First-principles data

BaPuO₂ (R3̄m, #166) by r2SCAN+U -> imaginary part of the interband dielectric function at 0.5 eV 26, imaginary part of the interband dielectric function at 0.75 eV 18, imaginary part of the interband dielectric function at 1 eV 13, imaginary part of the interband dielectric function at 1.25 eV 9.9, imaginary part of the interband dielectric function at 1.5 eV 8.9, imaginary part of the interband dielectric function at 2 eV 4.2
SrPt3Si (C2/m) by r2SCAN meta-GGA -> imaginary part of the interband dielectric function at 0.5 eV 60, imaginary part of the interband dielectric function at 0.75 eV 37, imaginary part of the interband dielectric function at 1 eV 31, imaginary part of the interband dielectric function at 1.25 eV 34, imaginary part of the interband dielectric function at 1.5 eV 29, imaginary part of the interband dielectric function at 2 eV 18
Sc2AgIn (Fm-3m) by r2SCAN meta-GGA -> imaginary part of the interband dielectric function at 0.5 eV 79, imaginary part of the interband dielectric function at 0.75 eV 22, imaginary part of the interband dielectric function at 1 eV 20, imaginary part of the interband dielectric function at 1.25 eV 19, imaginary part of the interband dielectric function at 1.5 eV 17, imaginary part of the interband dielectric function at 2 eV 15
Y₃RhIr₂ZnIn₂ (Amm2, #38) by r2SCAN meta-GGA -> imaginary part of the interband dielectric function at 3 eV 14, imaginary part of the interband dielectric function at 5 eV 8.0
ZrNbAs (Pmmn, #59) by r2SCAN meta-GGA -> imaginary part of the interband dielectric function at 3 eV 19, imaginary part of the interband dielectric function at 5 eV 8.9
MgPt₃Zn₂ (P4/mmm, #123) by r2SCAN meta-GGA -> imaginary part of the interband dielectric function at 3 eV 11, imaginary part of the interband dielectric function at 5 eV 6.4
TiNiPd (C2/m, #12) by r2SCAN meta-GGA -> imaginary part of the interband dielectric function at 0.5 eV 61, imaginary part of the interband dielectric function at 0.75 eV 34, imaginary part of the interband dielectric function at 1 eV 25, imaginary part of the interband dielectric function at 1.25 eV 17, imaginary part of the interband dielectric function at 1.5 eV 16, imaginary part of the interband dielectric function at 2 eV 22
Sr₅LaIn₆ (Cmmm, #65) by r2SCAN meta-GGA -> imaginary part of the interband dielectric function at 0.5 eV 53, imaginary part of the interband dielectric function at 0.75 eV 25, imaginary part of the interband dielectric function at 1 eV 18, imaginary part of the interband dielectric function at 1.25 eV 18, imaginary part of the interband dielectric function at 1.5 eV 21, imaginary part of the interband dielectric function at 2 eV 17
La₆CO₃N₂ (C2/m, #12) by r2SCAN meta-GGA -> imaginary part of the interband dielectric function at 3 eV 2.6, imaginary part of the interband dielectric function at 5 eV 3.3
La₂RuIr₃P₄ (P4̄m2, #115) by r2SCAN meta-GGA -> imaginary part of the interband dielectric function at 3 eV 13, imaginary part of the interband dielectric function at 5 eV 10
LaZn₂InAl (I4̄m2, #119) by r2SCAN meta-GGA -> imaginary part of the interband dielectric function at 0.5 eV 28, imaginary part of the interband dielectric function at 0.75 eV 30, imaginary part of the interband dielectric function at 1 eV 33, imaginary part of the interband dielectric function at 1.25 eV 30, imaginary part of the interband dielectric function at 1.5 eV 25, imaginary part of the interband dielectric function at 2 eV 26
NiCrN₂ (I4̄2d, #122) by r2SCAN meta-GGA -> imaginary part of the interband dielectric function at 0.5 eV 31, imaginary part of the interband dielectric function at 0.75 eV 28, imaginary part of the interband dielectric function at 1 eV 23, imaginary part of the interband dielectric function at 1.25 eV 25, imaginary part of the interband dielectric function at 1.5 eV 17, imaginary part of the interband dielectric function at 2 eV 16
Ca₂PdP₃ (Fmmm, #69) by r2SCAN meta-GGA -> imaginary part of the interband dielectric function at 0.5 eV 6.4, imaginary part of the interband dielectric function at 0.75 eV 5.2, imaginary part of the interband dielectric function at 1 eV 15, imaginary part of the interband dielectric function at 1.25 eV 9.9, imaginary part of the interband dielectric function at 1.5 eV 8.8, imaginary part of the interband dielectric function at 2 eV 10
SmAgPb (P6₃mc, #186) by r2SCAN meta-GGA -> imaginary part of the interband dielectric function at 0.5 eV 3.8, imaginary part of the interband dielectric function at 0.75 eV 13, imaginary part of the interband dielectric function at 1 eV 22, imaginary part of the interband dielectric function at 1.25 eV 19, imaginary part of the interband dielectric function at 1.5 eV 19, imaginary part of the interband dielectric function at 2 eV 28
SrCoGa (P4/nmm, #129) by r2SCAN+rVV10 -> imaginary part of the interband dielectric function at 3 eV 9.2, imaginary part of the interband dielectric function at 5 eV 5.2
YScAg₄ (Cmmm, #65) by r2SCAN meta-GGA -> imaginary part of the interband dielectric function at 0.5 eV 18, imaginary part of the interband dielectric function at 0.75 eV 13, imaginary part of the interband dielectric function at 1 eV 15, imaginary part of the interband dielectric function at 1.25 eV 20, imaginary part of the interband dielectric function at 1.5 eV 18, imaginary part of the interband dielectric function at 2 eV 20